Calculated properties

tetragonal Sm<sub>9</sub>Ga<sub>4</sub> (I4/m)
functional: r²SCAN
density: 7.50 g/cm³
energy above competing phases: 2 meV/atom
states at Fermi level: 0.73 per eV per atom

zircon terbium vanadate
functional: r²SCAN
density: 5.64 g/cm³
energy above competing phases: -209 meV/atom